Simulation summary

Compound	Symmetry	Theory	Result
lanthanum nickel germanide LaNi2Ge2	#139	PET-OMAD-S (machine-learned potential)	volume of the unit cell 168.9 Å³; number of atoms in the cell 10
AsBi3Se2Te4	#44	r2SCAN meta-GGA	volume of the conventional unit cell 609.3 Å³; number of formula units Z 2
Sc5Sb2Se	#62	r2SCAN+rVV10	cell volume V 693.4 Å³; number of formula units Z 4; volume per atom 21.67 Å³
intermetallic Pt7Ni	#225	PET-OMat-S (machine-learned potential)	unit cell volume 483.5 Å³; number of atoms in the cell 32
cubic SrSnO3	Pm-3m	DFT (PBE)	unit cell volume (5 atoms) 69.34 Å³
intermetallic TaNbBi2	#8	DFT-LDA	unit cell volume (16 atoms) 348.7 Å³
intermetallic Ta4W	#87	r2SCAN+rVV10	cell volume (10 atoms) 174.2 Å³
intermetallic CaYZn2Ga2	#164	DFT (PBEsol)	unit cell volume (Z = 1) 121.4 Å³
hafnium iridium platinum boride Hf2Ir3Pt3B2	#99	MACE-MPA-0 (machine-learned potential)	volume of the conventional unit cell 154.0 Å³; number of formula units Z 1
MgNiGa	P4/nmm	r2SCAN meta-GGA	unit-cell volume (6 atoms) 94.68 Å³
K2PaUTe4	P2/m	r2SCAN+rVV10	unit cell volume (Z = 1) 286.0 Å³; volume per atom 35.75 Å³
matlockite-type barium chloride fluoride	#129	r2SCAN meta-GGA	volume of the conventional unit cell 140.5 Å³; number of formula units Z 2